Computed values

- V$_3$O$_2$F$_5$ (Immm, no. 71): r²SCAN+U magnetization M 0.00 μB/atom
- YAuAl$_2$ (Cmcm, no. 63): r²SCAN ΔE$_f$ -0.73 eV/atom